[r2SCAN meta-GGA] monoclinic La3Ir2Sn4 in #12: DOS at the Fermi level = 0.52 per eV per atom
[DD-RSH-CAM] RbCdCl3 in Pnma, Tm on Cd's site (remark: further charges may be stable; 4f levels left out): (+1/-1) transition level above the valence band = 6.06 eV, (+1/-1) transition level below the conduction band = 1.00 eV
[r2SCAN meta-GGA] monoclinic LaP2 in #14: n-type DOS effective mass = 0.69 m_0, effective DOS Nc (T = 300 K) = 1.4e+19 cm^-3, CB1–CB2 separation = 0.00 eV, hole effective mass = 0.51 m_0, valence band DOS mass = 0.67 m_0, hole effective density of states (Nv) at 300 K = 1.4e+19 cm^-3
[r2SCAN+rVV10 with HSE06 band edges] P21/c HfO2(11-1) on P-4m2 HgCdTe2(001) [zincblende (100)]: band offset VBM(film) − VBM(substrate) = -2.93 eV, band offset CBM(film) − CBM(substrate) = 2.31 eV
[r2SCAN+rVV10] monoclinic Y5Se6 in #12 (remark: metallic, and in good metals electrons carry most of the heat): K/μ = 1.60, longitudinal wave velocity = 4.78 km/s, transverse wave speed cT = 2.79 km/s, vm = 3.10 km/s, Debye temperature = 314 K, lower limit of lattice thermal conductivity = 0.67 W/(m K)
[SevenNet-0 (machine-learned potential)] tetragonal YFe2GeP in #107: stiffness matrix element C44 = 40.82 GPa, Poisson's ratio (Voigt–Reuss–Hill average) = 0.333, longitudinal wave velocity of the polycrystalline aggregate = 5.108 km/s, transverse sound velocity vt of the polycrystalline aggregate = 2.556 km/s, Debye temperature ΘD from the average sound velocity = 345.4 K
[r2SCAN+rVV10] tetragonal ordered HgSn0.5Ge0.5As2 in #82: ΔHf = 0.0 eV atom⁻¹
[Boltzmann equation in PBEsol] GaGeO3 in P-31m, temperature: 300: average lattice thermal conductivity at 300 K from the Boltzmann transport equation (PBEsol) = 23.72 W/(m K), smallest principal value of the PBEsol BTE lattice thermal conductivity tensor at 300 K = 17.71 W/(m K), lattice thermal conductivity anisotropy κ_max/κ_min at 300 K (PBEsol, BTE) = 1.51, mean relative phonon linewidth at 300 K (BTE, PBEsol) = 1.40 %, interband tunnelling share of κ_lat at 300 K (Boltzmann equation, PBEsol functional) = 1.74 %
[r2SCAN+U+rVV10 shifted to the HSE06 gap] NiMn2O8 in P-3: calculated absorption edge offset above Eg = 0.18 eV, α at 589 nm (direct transitions only) = 0.00 per μm, ideal PCE at 0.5 μm absorber thickness (direct transitions only) = 13.0 %
[r2SCAN meta-GGA] (101) orthorhombic CoAlGe surface in #62: surface energy σ = 1.2 J/m^2
[r2SCAN with HSE06 band edges] ScNiGa2 on diamond(111) (remark: this method failed its lab check): n-type Schottky barrier height = 4.04 eV, p-type Schottky barrier height = 1.25 eV
[r2SCAN meta-GGA] Zn0.933Pb0.067S in F-43m, random alloy (remark: The cell didn't keep the structure that is given, since its atoms moved up to 1.1 Å from their sites, so its values are those of a distorted form): ΔHf = -0.9 eV atom⁻¹
[r2SCAN meta-GGA] hexagonal Pd6SiAs2 in #189: average Bader charge of Pd = -0.16 e, average Bader charge of Si = 0.86 e, average Bader charge of As = 0.03 e
[DFT (PBEsol)] orthorhombic Zr2SnPt in #38, periodic 1/1 multilayer: average distance between Pt and its 9 nearest neighbours = 2.893 angstrom
[r2SCAN meta-GGA] rhombohedral Li4Y3InS8 in #166: conduction-band effective mass = 0.36 m_0
[PET-MAD-S 1.6 (machine-learned potential)] tetragonal Ga4NPAs2 in #115: B0 = 87 GPa
[r2SCAN meta-GGA] orthorhombic CoNi3 in #25: real part of the relative permittivity at 633 nm = -17, imaginary part of the dielectric function at 633 nm = 28
[r2SCAN meta-GGA] TiFe14Si in Cmmm: net magnetization = 2.1 μB per atom
[r2SCAN meta-GGA] orthorhombic SrScAsH2 in #63, absolute temperature 300 K: Λ_median of heat-carrying phonons = 32 nm, median speed of heat-carrying phonons = 2.7 km/s, median phonon scattering time for heat-carrying modes = 13 ps
[r2SCAN meta-GGA] monoclinic Sr3Fe2WO9 in #12: Néel temperature = 341 K, mean-field estimate of the ordering temperature = 746 K, θCW = -674 K, magnon band width = 146 meV, speed of the fastest magnons = 11 km/s, lowest magnon velocity = 7.3 km/s; vs observed: Sr3Fe2WO9 (phase not stated): Néel temperature = 317 K
[r2SCAN meta-GGA] monoclinic RbNaSnO3 in #15: O 2p orbital occupancy per atom = 5.1, O 2p-band center vs. VBM (occupied states) = -1.54 eV
[r2SCAN meta-GGA] VAgAl2 in P4/mmm, neutral Al-on-Ag antisite, 32-atom cell, from the pure elements: ΔEf = 0.8 eV
[r2SCAN meta-GGA] tetragonal La2Ir3PtP4 in #115: DOS at the Fermi level = 0.39 per eV per atom
[r2SCAN meta-GGA] (10-10) trigonal SrRhTeO6 surface in #163, terminated by Te (out of RhTe) over half a layer of O, half a layer of O, Rh (out of RhTe) and Sr2O4: WF = 5.3 eV
[r2SCAN+U+rVV10] trigonal CsCrGe2Br8 in #147: average spin moment per Cr atom including induced moments = 3 Bohr magnetons
[r2SCAN meta-GGA] MnFe14Ge in Cmmm: elastic shear modulus = 64 GPa
[r2SCAN+rVV10] C32H30N4O10 in P-1: C 2p orbital occupancy per atom = 2.7, C 2p-band center vs. VBM (occupied states) = -4.93 eV, H 1s orbital occupancy per atom = 0.6, H 1s-band center vs. VBM (occupied states) = -5.84 eV, O 2p orbital occupancy per atom = 4.7, O 2p-band center vs. VBM (occupied states) = -3.71 eV
[HSE06+BSE] trigonal RbPbIrH6 in #156, with the lattice vectors of KPbIrH6: first bright exciton energy EX = 2.672 eV, 589 nm refractive index with excitonic contributions included = 2.655
[r2SCAN+U] cubic LaCu3Rh4O12 in #204: interband ε2 at 0.5 eV = 17, interband ε2 at 0.75 eV = 8.9, interband ε2 at 1 eV = 3.7, interband ε2 at 1.25 eV = 1.9, interband ε2 at 1.5 eV = 1.0, interband ε2 at 2 eV = 7.6
[r2SCAN+rVV10] Au2ZrTe3 in C2/m: C44 = 16.2 GPa, C55 = 24.4 GPa, C66 = 12.2 GPa, C15 = 11.0 GPa, C25 = 8.9 GPa, C35 = 10.0 GPa
[r2SCAN meta-GGA] MnCuAuZn in F-43m: real part of the relative permittivity at 633 nm = -12, imaginary part of the dielectric function at 633 nm = 5.2
[r2SCAN meta-GGA] tetragonal SrAuIn6 in #123: Vzz(Sr) = 2.25 ×10²¹ V/m², Sr-site field-gradient asymmetry parameter = 0.00, magnitude of the Sr quadrupole coupling constant = 16.6 MHz, highest nuclear quadrupole resonance frequency of strontium = 2.77 MHz